Simulation summary

Q: What does MACE-MPA-0 (machine-learned potential) give for PbGaIO₆ in P312, No. 149 (-0.5% biaxial strain in the (0001) plane)?
A: The volume is 14 A^3/atom.

Task: estimate the HSE06 result for HfZr2TiN4 in P4mm.
Answer: N(E) within ~0.2 eV of E_F 0.314 states/eV per atom

Task: estimate the MACE-MPA-0 (machine-learned potential) result for Zn₂CdMgO₄ in I4̄m2, No. 119 (+3% biaxial strain in the (001) plane, other dimensions held).
Answer: energy relative to the unstrained structure 17.18 meV/atom and mean in-plane stress (negative in compression) 7.694 GPa

Q: What does r2SCAN+U give for PuPb₂O₅ in C2/m, No. 12?
A: The E_hull is 122 meV/atom and the density is 9.02 g/cm³.

Task: estimate the r2SCAN result for ZnCuF₅ in C2/c, No. 15.
Answer: NN Cu–F separation 1.87 angstrom and NN Zn–F separation 1.90 angstrom

Task: estimate the r2SCAN result for Ge migration by the vacancy mechanism in Si (diamond-cubic, on Si's site, paired with a vacancy of Si, charge 0) (remark: this method missed its lab check).
Answer: barrier to long-range migration in 3D 0.56 eV

Q: What does r2SCAN give for BeCd₃S₄ in P4̄3m, No. 215 (at 300 K)?
A: The wavenumber below which vibrational modes carry 50% of the heat current is 36 cm⁻¹ and the wavenumber below which vibrational modes carry 90% of the heat current is 84 cm⁻¹.

Q: What does r2SCAN+D3(BJ) give for a sheet of NbSn2S6 in P-31m (1 layer)?
A: The formation enthalpy is -0.7 eV per atom.

Task: estimate the r2SCAN shifted to the HSE06 gap result for ZrK₂TeO₆ in Fm3̄m, No. 225.
Answer: RI (long-wavelength limit) 1.91, ε_∞ 3.65, refractive index at 589 nm 1.94, constringence 39, direct absorption edge (α = 1 μm⁻¹) 5.39 eV and computed excess of the optical onset over the energy gap 1.24 eV

Task: estimate the r2SCAN result for PtRhFeW in I4̄m2, No. 119.
Answer: (V_xx − V_yy)/V_zz at the W site 0.00, principal component of the electric field gradient at the iron site 3.50 ×10²¹ V/m², (V_xx − V_yy)/V_zz at the Fe site 0.00, principal component of the electric field gradient at the rhodium site -1.16 ×10²¹ V/m² and (V_xx − V_yy)/V_zz at the Rh site 0.00

Q: What does r2SCAN shifted to the HSE06 gap give for Np₂BaCs₂O₇ in I4/mmm, No. 139?
A: The index of refraction at 589 nm for light polarized perpendicular to the c-axis is 1.97 and the real part of the refractive index for E ∥ c at 589 nm is 2.02.

Task: estimate the r2SCAN+rVV10 result for Sn5Se6 in C2/m.
Answer: n(Sn 5s) per atom summed over filled states 1.8, Sn 5s-band center vs. E_F (occupied states) -6.18 eV, n(Sn 5p) per atom summed over filled states 1.8, n(Se 4p) per atom summed over filled states 4.5 and Se 4p-band center vs. E_F (occupied states) -3.16 eV